Calculated properties

Task: estimate the r²SCAN+rVV10 result for La3AlCrSe7 [P1].
Answer: hole mass (at 27° from [1−10]) 4.5 m_e, hole mass (at 17° from [110]) 10 m_e and hole mass (at 11° from c) 16 m_e

Q: What does r2SCAN give for triclinic Ag1 O8 Sr1 W2 [#2]?
A: The hole mass (at 8° from [1−10]) is 0.33 m_e, the hole mass (at 6° from [110]) is 1.7 m_e and the hole mass (normal to the ab plane) is 38 m_e.

Task: estimate the r²SCAN+U result for monoclinic Ni1 O6 Sr2 W1 [#12].
Answer: hole mass (at 18° from a) 2.0 m_e, hole mass (along b) 5.7 m_e and hole mass (at 18° from the normal to the ab plane) 6.3 m_e

Q: What does r²SCAN+rVV10 give for orthorhombic Ba2 H2 O1 [#72]?
A: The hole mass (along c) is 1.4 m_e, the hole mass (along a) is 11 m_e and the hole mass (along b) is 15 m_e.